{"compound": "Ga5Sn2", "space_group": "C2/m", "method": "r2SCAN", "reflectivity at 450 nm [%]": 81, "reflectivity at 550 nm [%]": 81, "reflectivity at 633 nm [%]": 78, "reflectivity at 650 nm [%]": 78}
{"compound": "In6Pt4Ca", "space_group": "P-6m2", "method": "r2SCAN", "reflectivity at 450 nm [%]": 49, "reflectivity at 550 nm [%]": 66, "reflectivity at 633 nm [%]": 71, "reflectivity at 650 nm [%]": 71}
{"compound": "RhPa2C2", "space_group": "I4/mmm", "method": "r2SCAN", "reflectivity at 450 nm [%]": 50, "reflectivity at 550 nm [%]": 52, "reflectivity at 633 nm [%]": 48, "reflectivity at 650 nm [%]": 47}
{"compound": "B2 HfRu", "space_group": "Pm-3m", "method": "r2SCAN", "reflectivity at 450 nm [%]": 46, "reflectivity at 550 nm [%]": 50, "reflectivity at 633 nm [%]": 53, "reflectivity at 650 nm [%]": 53}
{"compound": "SnLaSr", "space_group": "P6_3/mmc", "method": "r2SCAN", "reflectivity at 450 nm [%]": 46, "reflectivity at 550 nm [%]": 50, "reflectivity at 633 nm [%]": 48, "reflectivity at 650 nm [%]": 47}
{"compound": "RhSr3", "space_group": "Cmcm", "method": "r2SCAN+rVV10", "reflectivity at 450 nm [%]": 50, "reflectivity at 550 nm [%]": 49, "reflectivity at 633 nm [%]": 54, "reflectivity at 650 nm [%]": 54}
{"compound": "GaCuPtBa", "space_group": "R3m", "method": "r2SCAN", "reflectivity at 450 nm [%]": 46, "reflectivity at 550 nm [%]": 50, "reflectivity at 633 nm [%]": 57, "reflectivity at 650 nm [%]": 58}
{"compound": "ZnIr2B2", "space_group": "I4/mmm", "method": "r2SCAN", "reflectivity at 450 nm [%]": 43, "reflectivity at 550 nm [%]": 38, "reflectivity at 633 nm [%]": 43, "reflectivity at 650 nm [%]": 44}